With BLYP, we obtain for Ba2SiGeF12 (C2/m) a unit cell volume (32 atoms) of 469.7 Å³ and a volume per atom of 14.68 Å³. With r2SCAN+U+rVV10, we obtain for CrBr2 (C2/m) a unit cell volume (6 atoms) of 160.2 Å³ and a volume per atom of 26.70 Å³. With SCAN, we obtain for SrTiIr (P4/nmm) a unit cell volume of 147.7 Å³ and a number of atoms in the cell of 6. Calculations on Al4NPAs2 (P-4m2) with HSE06 yield a unit cell volume (8 atoms) of 146.5 Å³. With r²SCAN, we obtain for Mg3CdTa4Cu16 (P-43m) a unit cell volume (24 atoms) of 326.4 Å³. Calculations on NaAuPbTe2 (P2/c) with PET-MAD-S 1.6 (machine-learned potential) yield a unit cell volume (Z = 2) of 324.4 Å³. With r²SCAN, we obtain for TiFeIrIn (F-43m) a unit cell volume (Z = 4) of 245.1 Å³. With HSEsol, we obtain for LiGe26Te27 (Fm-3m) a unit cell volume (216 atoms) of 5543 Å³. Calculations on TlNa2AgO2 (I4/mmm) with LDA yield a unit cell volume (Z = 2) of 189.0 Å³ and a volume per atom of 15.75 Å³. Calculations on Na2ZnMnCl6 (R3) with PBEsol yield a unit cell volume (hexagonal axes, 30 atoms) of 648.1 Å³ and a volume per atom of 21.60 Å³. Calculations on Hf2Zr2S3 (P-3m1) with r²SCAN yield a unit cell volume (7 atoms) of 129.9 Å³. With r²SCAN, we obtain for Zr2GeN4 (P2/m) a unit cell volume (Z = 4) of 359.5 Å³ and a volume per atom of 12.84 Å³. Calculations on K2GeBr6 (Fm-3m) with r2SCAN+rVV10 yield a unit cell volume of 1080 Å³, a number of formula units Z of 4 and a volume per atom of 30.00 Å³. With r2SCANh, we obtain for Ag16Be7Ge8VS32 (C2) a unit cell volume (Z = 2) of 2557 Å³. With r²SCAN, we obtain for Pd5Cu2Au5 (C2/m) a unit cell volume of 371.3 Å³ and a number of formula units Z of 2. With PET-OMAD-S (machine-learned potential), we obtain for HgCdS2 (R3m) a unit cell volume (hexagonal axes) of 300.2 Å³, a number of formula units Z of 3 and a volume per atom of 25.02 Å³. Calculations on Ga4Al3As3Sb4 (R3m) with HSEsol yield a unit cell volume (hexagonal axes, 42 atoms) of 1083 Å³. Calculations on Be2Br3Cl (Cm) with r2SCAN+D3(BJ) yield a unit cell volume of 304.9 Å³ and a number of formula units Z of 2. Calculations on Y3Ge7 (Cmmm) with PBEsol yield a unit cell volume of 397.8 Å³ and a number of atoms in the cell of 20. Calculations on LaCo3Si2 (P6/mmm) with PBE yield a unit cell volume of 87.54 Å³ and a number of atoms in the cell of 6. With HSE06, we obtain for Tm2O3 (R-3c) a unit cell volume (hexagonal axes, 30 atoms) of 411.0 Å³ and a volume per atom of 13.70 Å³. With PBEsol, we obtain for Cu3Al2S6 (R3) a unit cell volume (hexagonal axes, Z = 3) of 617.2 Å³ and a volume per atom of 18.70 Å³. Calculations on Mg2HfZrIr2Ga2 (P-4m2) with PET-OMat-S (machine-learned potential) yield a unit cell volume of 138.7 Å³ and a number of formula units Z of 1. Calculations on NbSe3 (P21/m) with rev-vdW-DF2 yield a unit cell volume of 170.6 Å³ and a number of atoms in the cell of 8. Calculations on WMoNi5Ir (Amm2) with PBEsol yield a unit cell volume (16 atoms) of 192.9 Å³. With HSE06, we obtain for Sb5O6Cl3 (R-3c) a unit cell volume (hexagonal axes, Z = 6) of 1720 Å³ and a volume per atom of 20.48 Å³. With WC, we obtain for CsKCd2As2 (P4mm) a unit cell volume of 172.9 Å³, a number of atoms in the cell of 6 and a volume per atom of 28.82 Å³. With r²SCAN, we obtain for Zr6Mn7 (C2/m) a unit cell volume of 467.5 Å³ and a number of atoms in the cell of 26. With SevenNet-0 (machine-learned potential), we obtain for Mg5RhIn2 (Amm2) a unit cell volume of 322.7 Å³ and a number of atoms in the cell of 16. Calculations on Zn5GaSn (P4/mmm) with PET-OMAD-S (machine-learned potential) yield a unit cell volume of 122.1 Å³ and a number of atoms in the cell of 7. Calculations on Na2AgZnF6 (P21/c) with r²SCAN yield a unit cell volume (Z = 2) of 254.8 Å³ and a volume per atom of 12.74 Å³. Calculations on Al2SnSi3O11 (P1) with rev-vdW-DF2 yield a unit cell volume (Z = 1) of 230.6 Å³.